SnPt₂Tb in P6₃/mmc was studied in r²SCAN, where its density ρ equals 13.72 g/cm^3, its formation energy with respect to competing phases equals -25 meV atom⁻¹ and its DOS at the Fermi level equals 0.45 per eV per atom.
amorphous Ge–Sb–Se–S (23 at.% Ge, 29 at.% Sb, 24 at.% Se and 24 at.% S) was studied in r2SCAN+rVV10 (remark: a learned potential made the glass), where its density ρ equals 4.59 g/cm^3.
SrLuAgSSe2 in Cmcm was studied in HSE, where its calculated minimum vertical band gap equals 2.719 eV.
Zn₂MgS₃ in Imm2 was studied in r²SCAN (remark: signs depend on the cell's orientation), where its purely electronic Pockels coefficient r13 equals 1.05 pm/V, its purely electronic Pockels coefficient r51 equals 1.07 pm/V, its purely electronic Pockels coefficient r23 equals -1.01 pm/V, its purely electronic Pockels coefficient r42 equals -1.01 pm/V and its purely electronic Pockels coefficient r33 equals 0.08 pm/V.
CeHCl₅ in C2/c was studied in r2SCAN+rVV10, where its ⟨V_Bader⟩(Ce) equals 18.0 Å3, its ⟨V_Bader⟩(H) equals 2.6 Å3 and its ⟨V_Bader⟩(Cl) equals 32.4 Å3.
Within r2SCAN+rVV10, CrGdCsS₃ in Cmcm is found to have an electron effective mass along the c axis of 1.7 m_e, an effective electron mass in the a direction of 1.9 m_e and an effective electron mass in the b direction of 4.4 m_e.
an AlGaBeTe₄(103) slab in I-4 was studied in r²SCAN, where its surface energy equals 0.43 J/m².
Within r²SCAN, Sr4Cu2Au5 in P2/m is found to have a plasma energy of 3.66 eV, a v_F,rms of 6.55 ×10⁵ m/s, a λ × ρ_0 of 25.7 ×10⁻¹⁶ Ω m², a minimum plasma frequency of 3.27 eV, a highest plasma frequency ω_p in any direction of 4.00 eV and a ρ_0λ along the best axis of 21.5 ×10⁻¹⁶ Ω m².
TcNpBaO₆ in P312 was studied in r²SCAN, where its nearest-neighbour bond length d(Tc–O) equals 2.01 Å, its nearest-neighbour bond length d(Np–O) equals 2.08 Å and its nearest-neighbour bond length d(Ba–O) equals 2.69 Å.
Within HSEsol, NiCr₂ in Fmmm is found to have a DOS near E_F (about ±0.2 eV) of 0.555 states/eV per atom and a mean magnitude of the group velocity on the Fermi surface of 4.800 10⁵ m/s.
NbAu4Zn3 in P4/mmm was studied in r²SCAN, where its mean Bader charge on niobium atoms equals 1.13 e, its mean Bader charge on gold atoms equals -0.72 e and its mean Bader charge on zinc atoms equals 0.58 e.
AuCu₃S₂ in P1 was studied in HSE06 + SOC, where its thermopower S (undoped, best-conducting direction, 600 K) equals 124 μV/K, its thermopower S (undoped, best-conducting direction, 900 K) equals -20 μV/K, its 600 K undoped thermopower along the axis of second-highest σ equals -656 μV/K, its 900 K undoped thermopower along the axis of second-highest σ equals -449 μV/K, its intrinsic Seebeck coefficient along the least conductive principal axis at 600 K equals 126 μV/K and its intrinsic Seebeck coefficient along the least conductive principal axis at 900 K equals -3 μV/K.
a Co₉YSi₂(211) slab in I4₁/amd was studied in r²SCAN, where its surface energy equals 2.17 J/m².
Within r2SCAN with HSE06 band edges, a Ga_S center in hexagonal gallium sesquisulfide (site 6a: 0.0 0.35 0.87) (remark: further charges may be stable) is found to have an ε(+3/+2) − E_v of 0.94 eV, an E_c − ε(+3/+2) of 1.99 eV, an ε(+2/+1) − E_v of 1.08 eV, an E_c − ε(+2/+1) of 1.84 eV, an ε(+1/-1) − E_v of 1.47 eV and an E_c − ε(+1/-1) of 1.46 eV.
Al₂PtIr₂VTa₂Sb in I-4m2 was studied in r²SCAN, where its average volume per atom equals 18.3 Å^3/atom.
Fe3RhIr6 in P21/m was studied in r²SCAN, where its mean Bader charge on iron atoms equals 0.76 e, its mean Bader charge on rhodium atoms equals 0.13 e and its mean Bader charge on iridium atoms equals -0.40 e.